Calculated properties

Task: estimate the r2SCAN meta-GGA result for intermetallic Mg2GaAl3 [No. 166].
Answer: width of the hyperbolic frequency range 0.00 eV and average interband contribution to Im(ε) in the 800–2500 nm range 68

Task: estimate the r2SCAN meta-GGA result for Ti2RhN (titanium rhodium nitride) [No. 166].
Answer: width of the hyperbolic frequency range 0.00 eV and average interband contribution to Im(ε) in the 800–2500 nm range 51

Task: estimate the r2SCAN meta-GGA result for intermetallic TiRhAl [No. 194].
Answer: width of the hyperbolic frequency range 0.00 eV and average interband contribution to Im(ε) in the 800–2500 nm range 53

Q: What does r2SCAN meta-GGA give for SrAuO2 (strontium gold oxide) [No. 51]?
A: The width of the hyperbolic frequency range is 2.50 eV and the average interband contribution to Im(ε) in the 800–2500 nm range is 0.08.

Task: estimate the r2SCAN meta-GGA result for intermetallic CuAgZnAl [No. 99].
Answer: width of the hyperbolic frequency range 0.00 eV and average interband contribution to Im(ε) in the 800–2500 nm range 25

Q: What does r2SCAN meta-GGA give for intermetallic Sc3Pd2Ga3 [No. 189]?
A: The width of the hyperbolic frequency range is 0.00 eV and the average interband contribution to Im(ε) in the 800–2500 nm range is 42.

Q: What does r2SCAN meta-GGA give for intermetallic PtAu3In2 [No. 12]?
A: The width of the hyperbolic frequency range is 0.00 eV and the average interband contribution to Im(ε) in the 800–2500 nm range is 59.

Q: What does r2SCAN meta-GGA give for intermetallic Ta2Nb5Ru [No. 55]?
A: The width of the hyperbolic frequency range is 0.00 eV and the average interband contribution to Im(ε) in the 800–2500 nm range is 43.

Q: What does r2SCAN meta-GGA give for intermetallic La2YCu9 [No. 166]?
A: The width of the hyperbolic frequency range is 0.00 eV and the average interband contribution to Im(ε) in the 800–2500 nm range is 58.

Q: What does r2SCAN meta-GGA give for intermetallic Ag5Zn6 [No. 71]?
A: The width of the hyperbolic frequency range is 0.00 eV and the average interband contribution to Im(ε) in the 800–2500 nm range is 41.

Q: What does r2SCAN meta-GGA give for intermetallic LiLaMg11 [No. 12]?
A: The width of the hyperbolic frequency range is 0.00 eV and the average interband contribution to Im(ε) in the 800–2500 nm range is 58.

Task: estimate the r2SCAN meta-GGA result for Mg2Pd2Pt4P (magnesium palladium platinum phosphide) [No. 139].
Answer: width of the hyperbolic frequency range 0.00 eV and average interband contribution to Im(ε) in the 800–2500 nm range 39

Task: estimate the r2SCAN meta-GGA result for intermetallic Ca3Zn3Al8 [No. 71].
Answer: width of the hyperbolic frequency range 0.00 eV and average interband contribution to Im(ε) in the 800–2500 nm range 45

Q: What does r2SCAN meta-GGA give for Ca2Ir4CuGe3 [P-4m2]?
A: The width of the hyperbolic frequency range is 0.00 eV and the average interband contribution to Im(ε) in the 800–2500 nm range is 37.

Q: What does r2SCAN meta-GGA give for intermetallic Mg6RhCu5 [No. 65]?
A: The width of the hyperbolic frequency range is 0.00 eV and the average interband contribution to Im(ε) in the 800–2500 nm range is 32.

Q: What does r2SCAN meta-GGA give for Ca2Cu2In [Immm]?
A: The width of the hyperbolic frequency range is 0.00 eV and the average interband contribution to Im(ε) in the 800–2500 nm range is 49.

Q: What does r2SCAN meta-GGA give for Mg2Zr3Ag2 [Cmmm]?
A: The width of the hyperbolic frequency range is 0.00 eV and the average interband contribution to Im(ε) in the 800–2500 nm range is 50.

Task: estimate the r2SCAN meta-GGA result for intermetallic CaY2Sc [No. 160].
Answer: width of the hyperbolic frequency range 0.00 eV and average interband contribution to Im(ε) in the 800–2500 nm range 34

Q: What does r2SCAN meta-GGA give for intermetallic Ba3Pd6In5 [No. 71]?
A: The width of the hyperbolic frequency range is 0.00 eV and the average interband contribution to Im(ε) in the 800–2500 nm range is 34.

Task: estimate the r2SCAN meta-GGA result for intermetallic Sr2NiSn6 [No. 164].
Answer: width of the hyperbolic frequency range 0.00 eV and average interband contribution to Im(ε) in the 800–2500 nm range 47

Task: estimate the r2SCAN meta-GGA result for La2In5Ga [Amm2].
Answer: width of the hyperbolic frequency range 0.00 eV and average interband contribution to Im(ε) in the 800–2500 nm range 50

Q: What does r2SCAN meta-GGA give for Ca2Mg3Ga4 [Cmce]?
A: The width of the hyperbolic frequency range is 0.00 eV and the average interband contribution to Im(ε) in the 800–2500 nm range is 52.

Q: What does r2SCAN meta-GGA give for Ca2Pd5Si3 (calcium palladium silicide) [No. 72]?
A: The width of the hyperbolic frequency range is 0.00 eV and the average interband contribution to Im(ε) in the 800–2500 nm range is 47.

Task: estimate the r2SCAN meta-GGA result for Ni3SiP [No. 26].
Answer: width of the hyperbolic frequency range 0.00 eV and average interband contribution to Im(ε) in the 800–2500 nm range 33

Task: estimate the r2SCAN meta-GGA result for Mg2Pd5P (magnesium palladium phosphide) [No. 55].
Answer: width of the hyperbolic frequency range 0.00 eV and average interband contribution to Im(ε) in the 800–2500 nm range 37

Task: estimate the r2SCAN meta-GGA result for intermetallic Tb2Ni2In [No. 65].
Answer: width of the hyperbolic frequency range 0.00 eV and average interband contribution to Im(ε) in the 800–2500 nm range 35

Task: estimate the r2SCAN meta-GGA result for intermetallic KPt2Pb2 [No. 12].
Answer: width of the hyperbolic frequency range 0.00 eV and average interband contribution to Im(ε) in the 800–2500 nm range 31

Task: estimate the r2SCAN meta-GGA result for intermetallic V2NiRh [No. 123].
Answer: width of the hyperbolic frequency range 0.00 eV and average interband contribution to Im(ε) in the 800–2500 nm range 40

Task: estimate the r2SCAN meta-GGA result for LaPdIn4 [Cmcm].
Answer: width of the hyperbolic frequency range 0.00 eV and average interband contribution to Im(ε) in the 800–2500 nm range 48

Task: estimate the r2SCAN+rVV10 result for SrCoSi (strontium cobalt silicide) [No. 129].
Answer: width of the hyperbolic frequency range 0.00 eV and average interband contribution to Im(ε) in the 800–2500 nm range 21

Q: What does r2SCAN meta-GGA give for intermetallic BaY4Al5 [No. 123]?
A: The width of the hyperbolic frequency range is 0.00 eV and the average interband contribution to Im(ε) in the 800–2500 nm range is 26.

Q: What does r2SCAN meta-GGA give for Ca3InO (calcium indium oxide) [No. 194]?
A: The width of the hyperbolic frequency range is 0.00 eV and the average interband contribution to Im(ε) in the 800–2500 nm range is 12.